Calculated properties

Formula  Method  Remark  Result
MgPd(110)/BaBiO₃(111)  r2SCAN+rVV10  this method failed a lab check: work of separation  W_sep 2.35 J m⁻²
Ba₂ZrS₄(001)/Sc₂Te₃(001)  r2SCAN+rVV10  -  W_sep 0.52 J m⁻²; minimum interfacial distance 2.48 angstrom; interface dipole potential step ΔV -1.71 eV
NiSi(011)/NbSi₂(101̄0)  r2SCAN+rVV10  -  W_sep 3.30 J m⁻²; minimum interfacial distance 2.29 angstrom; ΔΦ (NiSi relative to NbSi₂) 1.25 eV
hexagonal BN(0001)/hexagonal GaN(0001)A  r2SCAN+rVV10  -  W_sep 0.580 J m⁻²; minimum interfacial distance 1.58 angstrom; interface dipole potential step ΔV 0.748 eV